Calculated properties

r2SCAN meta-GGA run on (010) Ag2PdSnF8 surface [P-1, #2], Ag termination above F finished: direction-averaged surface stress (tensile positive) = -0.4 N/m
r²SCAN0 run on BaCaTe2 [P4/mmm, #123], constrained to the SrCaTe2 lattice finished: theoretical smallest direct gap = 2.953 eV